{"compound": "orthorhombic CeEuAl2O6", "space_group": "#44", "method": "r²SCAN", "site moments (Ce) [μB]": -0.57, "site moments (Eu) [μB]": 6.25}
{"compound": "tetragonal In2AsP", "space_group": "#115", "system": "conduction-band electrons", "method": "r2SCAN + spin-orbit coupling", "remark": "The undoped crystal's own electrons and holes change the coefficient by 10 μV/K or more up to 10¹⁸ per cm³ at 900 K, and the second set's often at heavier doping and lower temperature too. Those values hang on the gap, and on giving electrons and holes the same relaxation time. r2SCAN usually makes a gap too narrow. HSE06 gives these bands a gap of 0.81 eV", "Seebeck coefficient at 600 K (doping 1e+18 per cm³) [μV/K]": -210, "Seebeck coefficient at 600 K (doping 1e+19 per cm³) [μV/K]": -81}
{"compound": "orthorhombic Mg3Pd3In2", "space_group": "#71", "method": "r²SCAN", "unscreened plasma energy of free electrons [eV]": 5.61, "least unscreened plasma energy over polarisations [eV]": 4.69, "lowest plasmon [eV]": 8.99, "plasmonic quality −ε1/ε2 at 633 nm": 0.96, "sunlight absorbed by an opaque piece [%]": 26, "daylight through a 10 nm film [%]": 25}
{"compound": "tetragonal Zr4LiZn3", "space_group": "#123", "method": "PET-OMat-S (machine-learned potential)", "lowest optical phonon at the zone centre (negative if imaginary) [cm⁻¹]": 67.67}
{"compound": "HfPd7Ge2", "space_group": "I4/mmm", "method": "r²SCAN", "reflectance (450 nm) [%]": 58, "reflectance (550 nm) [%]": 59, "reflectance (633 nm) [%]": 56, "reflectance (650 nm) [%]": 55}
{"compound": "hexagonal Cu6AgIn", "space_group": "#187", "method": "r²SCAN", "theoretical band gap [eV]": 0.0}
{"compound": "Sc3In5", "space_group": "Cmmm", "method": "HSE", "lowest optical phonon at the zone centre (negative if imaginary) [cm⁻¹]": 54.93}
{"compound": "hexagonal Zr3Ti3CoSe2", "space_group": "#189", "method": "HSE", "volume [Å³/atom]": 17}